{"compound": "Mo2Ta2W3", "space_group": "R-3m, rhombohedral", "method": "r2SCAN", "field gradient Vzz (Ta) [×10²¹ V/m²]": 2.71, "field gradient's asymmetry (Ta)": 0.00, "quadrupole coupling size (Ta) [MHz]": 207, "highest NQR line (Ta) [MHz]": 44.5, "field gradient Vzz (Mo) [×10²¹ V/m²]": 0.33, "field gradient's asymmetry (Mo)": 0.00}
{"compound": "GdVO3", "space_group": "Pnma", "system": "O 1s core level", "method": "HSE06", "binding energy from the valence band top [eV]": 528.28}